Calculated properties

In$_{2}$Ga$_{2}$NAs$_{3}$ (P3m1) by LDA => conventional cell volume (Z = 1) 175.4 Å³
Ba2Zr2Al7Bi (P-3m1) by r2SCAN => conventional cell volume (12 atoms) 321.5 Å³
Cs$_{2}$Te$_{3}$ (Pnma) by HSEsol => conventional cell volume 865.2 Å³, number of formula units Z 4
CaTiIr$_{2}$Ge (I-4m2) by LDA => conventional cell volume 178.0 Å³, number of formula units Z 2
MgZr3O (Pm-3m) by vdW-DF-cx => conventional cell volume 90.38 Å³, number of atoms in the cell 5
GeSi$_{3}$ (C2/m) by PET-MAD-S 1.6 (machine-learned potential) => conventional cell volume 332.1 Å³, number of atoms in the cell 16
GdNbO4 (C2/c) by MACE-MPA-0 (machine-learned potential) => conventional cell volume (Z = 4) 315.9 Å³, volume per atom 13.16 Å³
HfPt$_{2}$In (P4/mmm) by r2SCAN => conventional cell volume 73.26 Å³, number of atoms in the cell 4
SeOF2 (P1) by HSE06+D3(BJ) => conventional cell volume 69.83 Å³, number of formula units Z 1, volume per atom 17.46 Å³
CuGe (P63/mmc) by PET-OMAD-S (machine-learned potential) => conventional cell volume (4 atoms) 60.06 Å³
cubic tantalum monocarbide by LDA => conventional cell volume 86.64 Å³, number of formula units Z 4
Y3Se4 (C2/m) by r2SCAN+rVV10 => conventional cell volume (14 atoms) 386.1 Å³